First-principles data

At the DFT (r2SCAN) level, Cu [R-3m, no. 166] shows a unit-cell volume (hexagonal axes) of 102.9 Å³ and a number of atoms in the cell of 9.

According to MACE-MPA-0 (machine-learned potential), CrP [Fm-3m, no. 225] has a unit-cell volume (Z = 4) of 107.4 Å³ and a volume per atom of 13.43 Å³.

According to r2SCAN+rVV10, TaOCl2 [C2/m, no. 12] has a unit-cell volume of 318.1 Å³ and a number of atoms in the cell of 16.

At the DFT (r2SCAN) level, Mg5Ni3Sb [P1, no. 1] shows a unit-cell volume (Z = 2) of 303.1 Å³.

According to DFT (r2SCAN), CaAgGa3 [I-4m2, no. 119] has a unit-cell volume of 198.6 Å³ and a number of atoms in the cell of 10.

According to DFT (r2SCAN), RhAgIn2 [P4/mmm] has a unit-cell volume (4 atoms) of 72.72 Å³ and a volume per atom of 18.18 Å³.

According to DFT (r2SCAN), ordered Ta2CSi0.5Ge0.5 [P-6m2, no. 187] has a unit-cell volume (8 atoms) of 111.5 Å³ and a volume per atom of 13.94 Å³.

According to r2SCAN+rVV10, ordered Cs0.125Rb0.375K0.5I [R-3m, no. 166] has a unit-cell volume (hexagonal axes) of 2243 Å³, a number of atoms in the cell of 48 and a volume per atom of 46.72 Å³.

According to r2SCAN+U+rVV10, SrPb2MnBr8 [P2/m, no. 10] has a unit-cell volume (12 atoms) of 403.6 Å³ and a volume per atom of 33.63 Å³.

According to DFT (PBEsol), TiV3C2AsP [Cm, no. 8] has a unit-cell volume of 366.9 Å³ and a number of atoms in the cell of 32.

According to PET-MAD-S 1.6 (machine-learned potential), Ge5SiN8 [R-3m, no. 166] has a unit-cell volume (hexagonal axes) of 402.0 Å³ and a number of formula units Z of 3.

According to DFT (r2SCAN), Ti3Ge [Pm-3n, no. 223] has a unit-cell volume of 128.2 Å³, a number of atoms in the cell of 8 and a volume per atom of 16.02 Å³.

According to HSEsol, ordered Mg0.125Cd0.875O [Cm, no. 8] has a unit-cell volume of 486.4 Å³ and a number of atoms in the cell of 32.

At the hybrid DFT (HSE06) level, Na2SrV4O12 [P4/nbm, no. 125] shows a unit-cell volume of 566.2 Å³ and a number of formula units Z of 2.

At the hybrid DFT (HSE06) level, Cr6N [P-31m] shows a unit-cell volume (7 atoms) of 72.99 Å³.

According to r2SCAN+rVV10, Fr4OsO4 [I4/m, no. 87] has a unit-cell volume of 459.4 Å³ and a number of formula units Z of 2.

At the r2SCAN+U+rVV10 level, CoRuI5 [C2/m, no. 12] shows a unit-cell volume of 896.8 Å³ and a number of atoms in the cell of 28.

At the DFT (PBE) level, CsRbSnI6 [F-43m, no. 216] shows a unit-cell volume (Z = 4) of 1709 Å³ and a volume per atom of 47.47 Å³.

According to r2SCAN+rVV10, GaAlN2 [Pmc21] has a unit-cell volume (8 atoms) of 86.64 Å³.

At the PET-OMat-S (machine-learned potential) level, Hf2SnNbO8 [Cmm2, no. 35] shows a unit-cell volume (Z = 2) of 304.3 Å³.

According to Stillinger-Weber (force field), CdZn2S2Te [P3m1] has a unit-cell volume of 146.6 Å³, a number of formula units Z of 1 and a volume per atom of 24.43 Å³.

At the r2SCAN+D3(BJ) level, GeCl3 [R-3, no. 148] shows a unit-cell volume (hexagonal axes) of 725.0 Å³, a number of formula units Z of 6 and a volume per atom of 30.21 Å³.

According to DFT (r2SCAN), KCuZnS2 [I-4m2] has a unit-cell volume (10 atoms) of 199.5 Å³.

At the DFT (r2SCAN) level, Zr6MoAu [I4/mmm, no. 139] shows a unit-cell volume of 337.9 Å³ and a number of formula units Z of 2.

At the r2SCAN+U level, CaNiP2O7 [P2_1/c, no. 14] shows a unit-cell volume of 523.6 Å³, a number of formula units Z of 4 and a volume per atom of 11.90 Å³.

According to DFT (PBEsol), Ga2AlP2Sb [Imm2, no. 44] has a unit-cell volume (Z = 2) of 273.0 Å³ and a volume per atom of 22.75 Å³.

According to DFT (r2SCAN), P4N6O [Pnnm, no. 58] has a unit-cell volume (Z = 2) of 286.8 Å³.

At the PET-MAD-S 1.6 (machine-learned potential) level, 2H-CuInO2 [P6_3/mmc, no. 194] shows a unit-cell volume of 109.2 Å³ and a number of formula units Z of 2.

At the DFT (r2SCAN) level, Zr2AlIn [I4/mmm, no. 139] shows a unit-cell volume of 164.8 Å³, a number of formula units Z of 2 and a volume per atom of 20.61 Å³.

According to hybrid DFT (HSE06), InAlBSb3 [P3m1, no. 156] has a unit-cell volume of 163.3 Å³ and a number of formula units Z of 1.

At the DFT (r2SCAN) level, SrSc2SiO6 [P-1, no. 2] shows a unit-cell volume (20 atoms) of 265.0 Å³ and a volume per atom of 13.25 Å³.

At the PBEsol+D3(BJ) level, NaLiZnGeSe4 [Pc, no. 7] shows a unit-cell volume (Z = 2) of 387.0 Å³.